DFT results

compound, symmetry, theory, remark, result
CdSnSe3, C2221, r2SCAN+rVV10, -, volume of the unit cell (Z = 4) 591.2 Å³
YMnPdGe2, I-4m2, DFT (PBEsol), -, cell volume V 174.4 Å³; number of atoms in the cell 10; volume per atom 17.44 Å³
PbSn3Se3S, No. 38, LAK, doubtful: it relaxed to a cell whose proportions differ from the given one's by over 8%, unit cell volume (Z = 2) 494.7 Å³
Ba2PbSrO4, No. 123, r2SCAN+rVV10, -, unit cell volume 152.8 Å³; number of formula units Z 1; volume per atom 19.10 Å³